K2P2O5F2 [C2/c]
functional: r2SCAN meta-GGA
static k value: 4

rhombohedral NaAg2InCl6 [No. 146], -4.5% biaxial strain in the (0001) plane
functional: DFT (PBEsol)
static k value: 8

rhombohedral CaLaPTe [No. 160]
functional: r²SCAN and r²SCAN+rVV10
static k value: 17

orthorhombic Ag3NbTe2Se2 [No. 35]
functional: r²SCAN and r²SCAN+rVV10
static k value: 7